First-principles data

BaGeSi3O9 in P-6c2, No. 188; r2SCAN meta-GGA (remark: signs depend on the cell's orientation); piezoelectric strain tensor component d22 0.4 pC/N